DFT results

r2SCAN+rVV10 predicts that tetragonal Rb3Ta2NCl10 (space group I4/mmm, no. 139) has a unit cell volume (32 atoms) of 897.6 Å³ and a volume per atom of 28.05 Å³. r2SCAN+rVV10 gives cubic Ba2BiAlO6 (space group Fm-3m, no. 225) a unit cell volume of 531.6 Å³ and a number of formula units Z of 4. r2SCAN+rVV10 predicts that orthorhombic Pr3Sb2Te (space group Immm, no. 71) has a unit cell volume of 395.3 Å³ and a number of formula units Z of 2. GGA-PBE predicts that orthorhombic Cr2TiN3 (space group Immm, no. 71) has a unit cell volume (Z = 2) of 109.0 Å³ and a volume per atom of 9.080 Å³. GGA-PBEsol predicts that orthorhombic ZrTiN (space group Cmmm, no. 65) has a unit cell volume (Z = 4) of 166.2 Å³ and a volume per atom of 13.85 Å³. GGA-PBE gives La2Cu2I (space group R-3m) a unit cell volume (hexagonal axes, 15 atoms) of 421.1 Å³ and a volume per atom of 28.07 Å³. DFT-LDA predicts that trigonal ZrPtSSe3 (space group P3m1, no. 156) has a unit cell volume of 127.2 Å³ and a number of atoms in the cell of 6. PBE+D3(BJ) predicts that SrHg2SnO5 (space group P3m1) has a unit cell volume (9 atoms) of 127.3 Å³. GGA-PBEsol gives trigonal CdHg3Sn4Se4 (space group P3m1, no. 156) a unit cell volume (12 atoms) of 309.6 Å³. GGA-PBEsol predicts that orthorhombic Pb4S2SeTe (space group Cmmm, no. 65) has a unit cell volume of 454.2 Å³ and a number of formula units Z of 2. DFT-LDA predicts that monoclinic HfW (space group P21/m, no. 11) has a unit cell volume (Z = 2) of 69.87 Å³. GGA-PBE predicts that YZrCo6B4 (space group P6/mmm) has a unit cell volume of 127.2 Å³ and a number of formula units Z of 1.